r²SCAN gives ZnGa2SnP4 [I-4] a unit cell volume (16 atoms) of 342.1 Å³. r²SCAN+rVV10 predicts that vanadium pentoxide [Cm] has a unit cell volume (Z = 8) of 709.5 Å³. vdW-DF-cx gives Ba3Mo2O9 [R-3m] a unit cell volume (hexagonal axes) of 582.4 Å³, a number of atoms in the cell of 42 and a volume per atom of 13.87 Å³. PBEsol gives Zr2TiC2 [C2/m] a unit cell volume (20 atoms) of 283.6 Å³. LAK gives NaS4I [I41/amd] a unit cell volume of 729.2 Å³ and a number of atoms in the cell of 24. HSEsol gives CuIn15Te8S16 [Cm] a unit cell volume (Z = 2) of 2477 Å³. r²SCAN predicts that epsilon-tricopper antimonide has a unit cell volume of 116.8 Å³, a number of atoms in the cell of 8 and a volume per atom of 14.60 Å³. rVV10 gives Cd12Ge17B8O58 [P-4] a unit cell volume of 1101 Å³, a number of atoms in the cell of 95 and a volume per atom of 11.59 Å³. HISS gives B2 nickel monoaluminide [Pm-3m] a unit cell volume (Z = 1) of 23.25 Å³ and a volume per atom of 11.62 Å³. r²SCAN predicts that InGa3Sn3 [P63/m] has a unit cell volume (14 atoms) of 329.7 Å³. PET-OMat-S (machine-learned potential) predicts that FeCo2Si6 [P-3m1] has a unit cell volume of 116.4 Å³, a number of atoms in the cell of 9 and a volume per atom of 12.93 Å³. r²SCAN predicts that ditantalum silicide [I4/mcm] has a unit cell volume (12 atoms) of 192.1 Å³. r²SCAN predicts that HfNiGe [F-43m] has a unit cell volume of 197.2 Å³ and a number of formula units Z of 4. r²SCAN gives Fe6Ga2BC [R-3m] a unit cell volume (hexagonal axes) of 348.6 Å³ and a number of atoms in the cell of 30. PET-OMat-S (machine-learned potential) predicts that W2Mo2Si7Ge [I4mm] has a unit cell volume (24 atoms) of 331.9 Å³. r²SCAN gives Ca4In3Ge4 [C2/m] a unit cell volume (Z = 2) of 536.8 Å³. BEEF-vdW predicts that Sn4S3SeTe4 [P3m1] (remark: doubtful: it relaxed to a cell whose proportions differ from the given one's by over 8%) has a unit cell volume of 369.1 Å³ and a number of formula units Z of 1. r²SCAN gives In2Zr4N3 [P-3m1] a unit cell volume (Z = 1) of 142.7 Å³. LDA gives Bi4O4TeSe [Cmmm] a unit cell volume of 370.4 Å³, a number of formula units Z of 2 and a volume per atom of 18.52 Å³. HSE06 predicts that PbHg3S4 [P-43m] has a unit cell volume (8 atoms) of 225.5 Å³. PBEsol predicts that Nb4N3 [R-3m] has a unit cell volume (hexagonal axes) of 247.0 Å³ and a number of formula units Z of 3. r²SCAN gives Cu2Al3Si3P8 [P-4] a unit cell volume of 300.2 Å³, a number of atoms in the cell of 16 and a volume per atom of 18.76 Å³. PET-MAD-S 1.6 (machine-learned potential) predicts that In2AlGa5P6As2 [Pm] has a unit cell volume of 356.1 Å³ and a number of formula units Z of 1. r²SCAN gives Sc4GaS2 [Cmcm] a unit cell volume of 548.5 Å³ and a number of atoms in the cell of 28. r²SCAN gives TlAlSiS4 [P2] a unit cell volume (7 atoms) of 175.5 Å³ and a volume per atom of 25.07 Å³. vdW-DF-cx gives Ta2Nb [I4/mmm] a unit cell volume (6 atoms) of 106.0 Å³. PET-OMAD-S (machine-learned potential) gives Pd3Rh [Pm-3m] a unit cell volume of 57.08 Å³ and a number of atoms in the cell of 4. LDA gives Cd2ZnS3 [P3m1] a unit cell volume of 131.5 Å³ and a number of atoms in the cell of 6. PET-OMat-S (machine-learned potential) gives TiSi2C3 [P3m1] a unit cell volume (6 atoms) of 68.61 Å³ and a volume per atom of 11.43 Å³. r²SCAN predicts that Ti6BeBi2 [P-62m] has a unit cell volume (9 atoms) of 163.6 Å³. MACE-MPA-0 (machine-learned potential) predicts that VMo [P4/nmm] has a unit cell volume of 58.77 Å³ and a number of formula units Z of 2. MACE-MPA-0 (machine-learned potential) predicts that BaCd2Sb2 [P-3m1] has a unit cell volume of 166.1 Å³, a number of formula units Z of 1 and a volume per atom of 33.21 Å³.